Simulation summary

* 2H-barium nickelate: AMSET without the carriers' screening of phonons (r2SCAN's bands fitted to HSE06's, with spin-orbit coupling) share of polar phonons in the pure crystal's scattering of electrons at 600 K 99 %, ratio of the best axis's peak power factor with electrons at 600 K by AMSET to the worst axis's at that doping 3.4, peak power factor with electrons at 600 K by AMSET along the best axis 6.6 μW/(cm K²), conductivity with 10¹⁹ electrons per cm³ at 600 K by AMSET 1 S/cm, mobility with 10¹⁹ electrons per cm³ at 600 K by AMSET 1 cm²/(V s)